{"compound": "BaPd12Si6", "space_group": "R-3m", "method": "r2SCAN meta-GGA", "average interband contribution to Im(ε) in the 800–2500 nm range": 32}
{"compound": "Sc3Rh2Ge4", "space_group": "C2/m", "method": "r2SCAN meta-GGA", "average interband contribution to Im(ε) in the 800–2500 nm range": 33}
{"compound": "Zr2TeSe2", "space_group": "C2/c", "method": "r2SCAN meta-GGA", "average interband contribution to Im(ε) in the 800–2500 nm range": 17}
{"compound": "Pd6AuSn2", "space_group": "C2/m", "method": "r2SCAN meta-GGA", "average interband contribution to Im(ε) in the 800–2500 nm range": 30}
{"compound": "Pt2RhSb", "space_group": "Cmmm", "method": "r2SCAN meta-GGA", "average interband contribution to Im(ε) in the 800–2500 nm range": 29}
{"compound": "Pt5Al", "space_group": "Cmmm", "method": "r2SCAN meta-GGA", "average interband contribution to Im(ε) in the 800–2500 nm range": 52}
{"compound": "LaAu11Sn", "space_group": "C2/m", "method": "r2SCAN meta-GGA", "average interband contribution to Im(ε) in the 800–2500 nm range": 56}
{"compound": "TiFeCoNi", "space_group": "Pmmm", "method": "r2SCAN meta-GGA", "average interband contribution to Im(ε) in the 800–2500 nm range": 24}
{"compound": "NiPt5Ag2", "space_group": "I4/mmm", "method": "r2SCAN meta-GGA", "average interband contribution to Im(ε) in the 800–2500 nm range": 65}
{"compound": "BaAu11Zn", "space_group": "C2/m", "method": "r2SCAN meta-GGA", "average interband contribution to Im(ε) in the 800–2500 nm range": 44}
{"compound": "PdPtZn2", "space_group": "P4/mmm", "method": "r2SCAN meta-GGA", "average interband contribution to Im(ε) in the 800–2500 nm range": 14}
{"compound": "Ti4ZnPN2", "space_group": "P-6m2", "method": "r2SCAN meta-GGA", "average interband contribution to Im(ε) in the 800–2500 nm range": 42}
{"compound": "SrPdAgGa2", "space_group": "I-4m2", "method": "r2SCAN meta-GGA", "average interband contribution to Im(ε) in the 800–2500 nm range": 30}
{"compound": "Sm5Ga3", "space_group": "P4/ncc", "method": "r2SCAN meta-GGA", "average interband contribution to Im(ε) in the 800–2500 nm range": 39}
{"compound": "Sc2Zn6Ge3", "space_group": "P-62m", "method": "r2SCAN meta-GGA", "average interband contribution to Im(ε) in the 800–2500 nm range": 24}
{"compound": "La2GaAs", "space_group": "Cmcm", "method": "r2SCAN+rVV10", "average interband contribution to Im(ε) in the 800–2500 nm range": 12}
{"compound": "Nb2Ni2GeSi", "space_group": "Pmc21", "method": "r2SCAN meta-GGA", "average interband contribution to Im(ε) in the 800–2500 nm range": 30}
{"compound": "Sc4Ni3Pt2", "space_group": "C2/m", "method": "r2SCAN meta-GGA", "average interband contribution to Im(ε) in the 800–2500 nm range": 34}
{"compound": "Ru2ZrGa", "space_group": "P4/mmm", "method": "r2SCAN meta-GGA", "average interband contribution to Im(ε) in the 800–2500 nm range": 14}
{"compound": "ScZr2Al2", "space_group": "P4/mbm", "method": "r2SCAN meta-GGA", "average interband contribution to Im(ε) in the 800–2500 nm range": 28}
{"compound": "Cu2MnCr3O8", "space_group": "R-3m", "method": "r2SCAN+U", "average interband contribution to Im(ε) in the 800–2500 nm range": 3.7}
{"compound": "YZr5Zn6", "space_group": "Immm", "method": "r2SCAN meta-GGA", "average interband contribution to Im(ε) in the 800–2500 nm range": 29}
{"compound": "TbVB4", "space_group": "Pbam", "method": "r2SCAN meta-GGA", "average interband contribution to Im(ε) in the 800–2500 nm range": 27}
{"compound": "Ba2CuAl7", "space_group": "P-4m2", "method": "r2SCAN meta-GGA", "average interband contribution to Im(ε) in the 800–2500 nm range": 29}
{"compound": "Sc2GaGe", "space_group": "P21/m", "method": "r2SCAN meta-GGA", "average interband contribution to Im(ε) in the 800–2500 nm range": 21}
{"compound": "SrCaSi2", "space_group": "Pmc21", "method": "r2SCAN meta-GGA", "average interband contribution to Im(ε) in the 800–2500 nm range": 9.5}
{"compound": "La2Ir4ZnGe3", "space_group": "P-4m2", "method": "r2SCAN meta-GGA", "average interband contribution to Im(ε) in the 800–2500 nm range": 27}
{"compound": "Zr10Ga3Bi3", "space_group": "P-62m", "method": "r2SCAN meta-GGA", "average interband contribution to Im(ε) in the 800–2500 nm range": 30}
{"compound": "TiNbSn4", "space_group": "I4/mcm", "method": "r2SCAN meta-GGA", "average interband contribution to Im(ε) in the 800–2500 nm range": 39}
{"compound": "Ba2Pd3InSb4", "space_group": "P-4m2", "method": "r2SCAN+rVV10", "average interband contribution to Im(ε) in the 800–2500 nm range": 26}
{"compound": "ScHf2Ni4Si4", "space_group": "Immm", "method": "r2SCAN meta-GGA", "average interband contribution to Im(ε) in the 800–2500 nm range": 24}
{"compound": "BaPd2SnS4", "space_group": "I-42m", "method": "r2SCAN meta-GGA", "average interband contribution to Im(ε) in the 800–2500 nm range": 12}